Crystal & Symmetry & Functional & Result \\
\hline
Y3ScAs4 & P2/c & r²SCAN & energy above hull 19 meV/atom; cohesive energy 5.22 eV/atom; states at Fermi level 0.08 per eV per atom; unenhanced Sommerfeld coefficient 1.52 mJ/(mol K²); density 5.36 g/cm³ \\
Fe2CuGa & P4/mmm & r²SCAN & energy above hull 56 meV/atom; cohesive energy 4.08 eV/atom; states at Fermi level 0.44 per eV per atom; unenhanced Sommerfeld coefficient 4.12 mJ/(mol K²); density 8.33 g/cm³ \\
Ti3Ni7As4 & C2/m & r²SCAN & energy above hull 12 meV/atom; cohesive energy 4.74 eV/atom; states at Fermi level 0.57 per eV per atom; unenhanced Sommerfeld coefficient 18.9 mJ/(mol K²); density 7.84 g/cm³ \\
Sc3Mg2Al & P-3m1 & r²SCAN & energy above hull 12 meV/atom; cohesive energy 3.38 eV/atom; states at Fermi level 0.86 per eV per atom; unenhanced Sommerfeld coefficient 12.18 mJ/(mol K²); density 2.69 g/cm³ \\
ZrNbP & Pnma & r²SCAN & energy above hull 0.0 meV/atom; cohesive energy 6.37 eV/atom; states at Fermi level 0.45 per eV per atom; unenhanced Sommerfeld coefficient 3.15 mJ/(mol K²); density 6.97 g/cm³ \\
La6GeSb2Se3 & C2/m & r2SCAN+rVV10 & energy above hull 25 meV/atom; cohesive energy 5.43 eV/atom; states at Fermi level 0.35 per eV per atom; unenhanced Sommerfeld coefficient 10.0 mJ/(mol K²); density 6.21 g/cm³; formation energy with spin-orbit coupling -1.837 eV/atom \\
Na2Mg2IO6 & C2/m & r²SCAN & energy above hull 115 meV/atom; cohesive energy 3.88 eV/atom; states at Fermi level 0.03 per eV per atom; unenhanced Sommerfeld coefficient 0.8 mJ/(mol K²); density 3.91 g/cm³; formation energy with spin-orbit coupling -1.701 eV/atom \\
TaRe3Be8 & P3m1 & r²SCAN & energy above hull 3 meV/atom; cohesive energy 5.52 eV/atom; states at Fermi level 0.22 per eV per atom; unenhanced Sommerfeld coefficient 6.4 mJ/(mol K²); density 11.12 g/cm³; formation energy with spin-orbit coupling -0.428 eV/atom \\
RhZn2Al & I-4m2 & r²SCAN & energy above hull 86 meV/atom; cohesive energy 3.49 eV/atom; states at Fermi level 0.31 per eV per atom; unenhanced Sommerfeld coefficient 2.96 mJ/(mol K²); density 7.93 g/cm³ \\
MnPd7As2Te2 & I4/mmm & r²SCAN & energy above hull 45 meV/atom; cohesive energy 3.89 eV/atom; states at Fermi level 0.38 per eV per atom; unenhanced Sommerfeld coefficient 10.7 mJ/(mol K²); density 8.83 g/cm³; formation energy with spin-orbit coupling -0.371 eV/atom \\
VIrSi & P-6m2 & r²SCAN & energy above hull 136 meV/atom; cohesive energy 6.15 eV/atom; states at Fermi level 0.64 per eV per atom; unenhanced Sommerfeld coefficient 4.50 mJ/(mol K²); density 11.02 g/cm³; formation energy with spin-orbit coupling -0.659 eV/atom \\
Mg3PtAg2 & P4/mmm & r²SCAN & energy above hull 18 meV/atom; cohesive energy 3.20 eV/atom; states at Fermi level 0.30 per eV per atom; unenhanced Sommerfeld coefficient 4.26 mJ/(mol K²); density 7.80 g/cm³; formation energy with spin-orbit coupling -0.427 eV/atom \\
BiFeIrO6 & P-31c & r2SCAN+U & energy above hull 122 meV/atom; states at Fermi level 0.25 per eV per atom; unenhanced Sommerfeld coefficient 5.40 mJ/(mol K²); density 8.78 g/cm³; formation energy with spin-orbit coupling -1.068 eV/atom \\
Ca2RhGa3 & P6_3/mmc & r²SCAN & energy above hull 1 meV/atom; cohesive energy 3.70 eV/atom; states at Fermi level 0.40 per eV per atom; unenhanced Sommerfeld coefficient 5.70 mJ/(mol K²); density 5.72 g/cm³ \\
Sr2Ir4ZnSn3 & P-4m2 & r²SCAN & energy above hull 15 meV/atom; cohesive energy 4.82 eV/atom; states at Fermi level 0.37 per eV per atom; unenhanced Sommerfeld coefficient 8.8 mJ/(mol K²); density 10.59 g/cm³; formation energy with spin-orbit coupling -0.462 eV/atom \\
ZrNbNi2Ge4 & P4mm & r²SCAN & energy above hull 39 meV/atom; cohesive energy 5.10 eV/atom; states at Fermi level 0.34 per eV per atom; unenhanced Sommerfeld coefficient 6.32 mJ/(mol K²); density 7.93 g/cm³ \\
Co7Ge3 & C2/m & r²SCAN & energy above hull 75 meV/atom; cohesive energy 4.46 eV/atom; states at Fermi level 0.51 per eV per atom; unenhanced Sommerfeld coefficient 12.0 mJ/(mol K²); density 9.09 g/cm³ \\
La3UZr2N6 & C2/m & r²SCAN & energy above hull 0.0 meV/atom; cohesive energy 6.51 eV/atom; states at Fermi level 0.31 per eV per atom; unenhanced Sommerfeld coefficient 8.9 mJ/(mol K²); density 8.46 g/cm³; formation energy with spin-orbit coupling -1.743 eV/atom \\
Ag5Ga3 & Immm & r²SCAN & energy above hull 60 meV/atom; cohesive energy 2.81 eV/atom; states at Fermi level 0.21 per eV per atom; unenhanced Sommerfeld coefficient 4.08 mJ/(mol K²); density 9.06 g/cm³ \\
Ba2NiCuP2 & P-6m2 & r²SCAN & energy above hull 86 meV/atom; cohesive energy 4.10 eV/atom; states at Fermi level 0.33 per eV per atom; unenhanced Sommerfeld coefficient 4.62 mJ/(mol K²); density 5.60 g/cm³ \\
MoRh2Pt6 & P42/mnm & r²SCAN & energy above hull 0.0 meV/atom; cohesive energy 5.84 eV/atom; states at Fermi level 1.01 per eV per atom; unenhanced Sommerfeld coefficient 21.51 mJ/(mol K²); density 18.25 g/cm³; formation energy with spin-orbit coupling -0.212 eV/atom \\
Mg2TiIr5Si2 & P4/mbm & r²SCAN & energy above hull 92 meV/atom; cohesive energy 5.99 eV/atom; states at Fermi level 0.24 per eV per atom; unenhanced Sommerfeld coefficient 5.7 mJ/(mol K²); density 12.38 g/cm³; formation energy with spin-orbit coupling -0.661 eV/atom \\
PdIn2 & I4/mcm & r²SCAN & energy above hull 54 meV/atom; cohesive energy 3.40 eV/atom; states at Fermi level 0.38 per eV per atom; unenhanced Sommerfeld coefficient 2.70 mJ/(mol K²); density 9.07 g/cm³ \\
Mg2Cu2In & C2/m & r²SCAN & energy above hull 31 meV/atom; cohesive energy 2.82 eV/atom; states at Fermi level 0.27 per eV per atom; unenhanced Sommerfeld coefficient 3.15 mJ/(mol K²); density 5.49 g/cm³ \\